Computed values

According to HSE06 hybrid DFT, a pair made of a substitutional carbon impurity at the nitrogen site and a boron-on-nitrogen antisite defect in h-BN [P63/mmc] (remark: B_N–C_N(+3) may not be converged) has a magnetic moment (q = +3) of 0 Bohr magnetons.
At the r2SCAN meta-GGA level, BaCd3O4 [Cmmm] (at the lattice parameters of BaSr3O4) shows a mean nearest-neighbour distance of 2.577 Å and a ⟨d_NN⟩ (Cd site, 6-fold coordination) of 2.598 Å.
According to r2SCAN meta-GGA, Na2DyWO4(PO4) [Ibca] (remark: 4f levels left out) has a calculated band-gap energy of 5.38 eV.
At the r2SCAN meta-GGA level, Ca6Pt2Ag [Immm] shows a N(E_F) of 0.54 per eV per atom.
According to r2SCAN+rVV10, Rb2Ag2HfTe4 [C222] has a rate of change of the band gap with pressure of -116 meV/GPa, a calculated volume deformation potential of the band gap a_V of 2.67 eV, a calculated volume deformation potential of the minimum direct band gap of 1.81 eV and a bulk modulus −V(∂P/∂V) of 23.1 GPa.
According to G0W0 from HSE06, Co2MnO3 [Imm2] (start: HSE06) has a HSE06+G0W0 band gap of 2.19 eV, a minimum spin-conserving direct band gap (HSE06+G0W0) of 2.24 eV, a spin splitting of the conduction band edge (HSE06+G0W0) of 0.00 eV and a valence band edge spin splitting (HSE06+G0W0) of 0.78 eV.
According to PBEsol+DMFT at 600 K with a fixed double counting, MnFe3B3 [Pnma] (double counting: fixed, bands: pbesol, kelvin: 600) has a magnetic-ion share of the DMFT DOS at the gap edge where that share is smaller (0 if gapless or if a wide band sets the gap) of 0.00 %.
According to r2SCAN meta-GGA, Y3CuGeS7 [P63] (300 K) has an a-axis lattice thermal conductivity of 1.9 W m-1 K-1, a κ_L along b of 1.9 W m-1 K-1 and a c-axis lattice thermal conductivity of 2.3 W m-1 K-1.
According to r2SCAN meta-GGA, CuRhGeS4 [Imma] (600 K) has a phonon frequency at which cumulative κ_lat reaches 50% of the total of 52 cm^-1 and a phonon frequency at which cumulative κ_lat reaches 90% of the total of 127 cm^-1.
At the r2SCAN meta-GGA level, LiAmTiO4 [P4/nmm] shows a saturation magnetization of 0.84 T and a degree of spin polarisation at the Fermi energy of 100 %.
According to r2SCAN+rVV10, cubic CdS(110) covered by tetragonal CdSnP2(110) has an interface separation energy of 1.31 J/m^2, a shortest interatomic distance across the interface of 2.49 Å and an interfacial dipole of -0.0601 eV.
At the DFT (PBEsol) level, ZrTa2C3 [P-3m1] (wavelength: 633, thickness: 10) shows a redness minus yellowness (a* − b*) of 11.4.